First-principles data

H12 K2 N6 Sn1 in No. 148 by r²SCAN with spin–orbit coupling => SOC-induced valence-band spin splitting 0.00 meV, linear-in-k valence-band spin-splitting parameter 0.00 eV Å, conduction band spin-splitting energy 0.00 meV, coefficient α of the linear-in-k spin splitting in the conduction band 0.00 eV Å
Al2 As1 P1 in No. 160 by DFT (PBEsol) => calculated E_g 1.21 eV
Sr3CuFe2O8 in Pmmm by r2SCAN meta-GGA => ΔH_f -2.18 eV per atom
Fe1 Ni2 Te4 in No. 12, under an applied pressure of 5 GPa by PET-OMat-S (machine-learned potential) => cell volume per atom 19.0 Å³/atom
C1 Fe1 Ti1 in No. 189 by r2SCAN meta-GGA => largest on-site spin moment (sphere-integrated) 1.31 Bohr magnetons
I41/a BaMoO4(101) on Pna21 CdP2(100) by r²SCAN+rVV10 => work of interfacial separation 0.420 J/m^2, d_min (film–substrate) 2.29 Å, dipole potential step across the interface -1.75 eV
Bi1 Sb1 Te3 in No. 12 by DFT (PBEsol) => cell volume per atom 32.2 Å³/atom
InGeSe in R-3m by r²SCAN with spin–orbit coupling (remark: The undoped crystal's own electrons and holes change the coefficient by 10 μV/K or more up to 10¹⁸ per cm³ at 600 K and up to 10¹⁹ at 900 K, and the second set's often at heavier doping and lower temperature too. Those values hang on the gap, and on giving electrons and holes the same relaxation time. r2SCAN usually makes a gap too narrow. HSE06 gives these bands a gap of 0.71 eV) => intrinsic Seebeck coefficient along the a axis at 300 K -666 uV/K, intrinsic Seebeck coefficient along the a axis at 600 K -360 uV/K, intrinsic Seebeck coefficient along the a axis at 900 K -264 uV/K, S_c (undoped, 600 K) 43 uV/K, S_c (undoped, 900 K) 56 uV/K